According to PET-OMAD-S (machine-learned potential), In2Al3P4As [Imm2] has a K0 of 72 GPa.

At the HSE06 level, CuCdOS [P4/nmm, #129] (remark: doubtful: it relaxed to a cell whose proportions differ from the given one's by over 8%) shows a K0 of 37 GPa.